DFT results

r2SCAN with HSE06's shift gives amorphous Sb4TeSe5 (remark: a learned potential made the glass) a refractive index (1550 nm) of 3.497.